{"formula": "In0.375Ga0.625As0.4375Sb0.5625/AlSb interface, (001) orientation, at the in-plane lattice constant of InAs", "xc": "HSE06+SOC", "conduction band lineup (AlSb measured from In0.375Ga0.625As0.4375Sb0.5625) [eV]": 0.882, "valence band lineup (In0.375Ga0.625As0.4375Sb0.5625 measured from AlSb) [eV]": 0.214, "computed bandgap of In0.375Ga0.625As0.4375Sb0.5625 [eV]": 0.323, "computed bandgap of AlSb [eV]": 1.42}